YPSe₃S (space group P1̄), at 600 kelvin / r2SCAN+rVV10 / lattice thermal conductivity: 0.94 W/(m K) / isotopically pure lattice thermal conductivity: 0.95 W/(m K) / lattice thermal conductivity in 100 nm grains: 0.79 W/(m K) / lattice thermal diffusivity: 0.60 mm²/s / isochoric heat capacity: 1.56 MJ/(m³ K) / heat capacity weighted anharmonic linewidth percent of frequency: 3.6
AgAlTe₂ (space group Pmn2₁) / r2SCAN+rVV10 and r2SCAN / largest longitudinal e: 0.12 C/m² / largest longitudinal d: 2.4 pC/N / largest shear d: 5.7 pC/N / size of hydrostatic d: 0.8 pC/N / largest longitudinal g: 26.2 mV m/N / largest thickness coupling k2: 0.2 %